Simulation summary

Within r2SCAN meta-GGA, TiPdPtAu (I-4m2) is found to have a unit cell volume of 123.9 Å³ and a number of atoms in the cell of 8.

LiCoMoCl₆ (P312) was studied in r²SCAN+rVV10, where its unit cell volume (Z = 1) equals 190.9 Å³.

Within PBE+D3(BJ), Mo3ReS6Se2 (P3m1) is found to have a unit cell volume of 211.8 Å³ and a number of formula units Z of 1.

Within DFT (PBE), NiFe (P2/m) is found to have a unit cell volume of 90.66 Å³ and a number of atoms in the cell of 8.

Within r2SCAN meta-GGA, Sr₂₄Hf₃TcO₃₂ (Pm-3m) is found to have a unit cell volume of 1034 Å³ and a number of formula units Z of 1.

Within DFT (PBE), MnCoPd₂ (Pmmm) is found to have a unit cell volume of 56.36 Å³ and a number of atoms in the cell of 4.

Within r2SCAN meta-GGA, BaZrNb2O8 (P-3m1) is found to have a unit cell volume of 218.6 Å³ and a number of formula units Z of 1.

Within SCAN+rVV10, CdO (R3m) is found to have a unit cell volume (hexagonal axes, 18 atoms) of 292.8 Å³ and a volume per atom of 16.27 Å³.